When Mn₃IrH (space group P-4m2) is calculated with r2SCAN meta-GGA, the unit cell volume (5 atoms) is 57.55 Å³.